First-principles data

lutetium zinc cobalt sulfide (LuZn8Co15S32) [No. 160]
functional: r2SCAN meta-GGA
cell volume V (hexagonal axes): 2715 Å³
number of formula units Z: 3

nickel germanide (NiGe2) [No. 225]
functional: DFT-LDA
cell volume V (Z = 4): 179.2 Å³

B2 NiGa [Pm-3m]
functional: DFT (PBE)
cell volume V (2 atoms): 24.92 Å³

SnSiC2 [Cm]
functional: DFT (PBEsol)
cell volume V: 317.4 Å³
number of formula units Z: 6

LaNiO2(O2) [P-1]
functional: r²SCAN+U
cell volume V: 77.34 Å³
number of atoms in the cell: 6

S1 Se1 Sn4 Te2 [No. 6]
functional: optB88-vdW
cell volume V: 250.9 Å³
number of atoms in the cell: 8

calcium magnesium antimonide (CaMg2Sb2) [No. 164]
functional: r2SCAN meta-GGA
cell volume V (5 atoms): 142.3 Å³

intermetallic TiRu3Al2 [No. 164]
functional: PW91
cell volume V: 83.68 Å³
number of formula units Z: 1